Simulation summary

formula	space group	method	unit cell volume [Å³]	number of formula units Z	volume per atom [Å³]
CoAlSi	P4/nmm	r²SCAN	81.84	2	13.64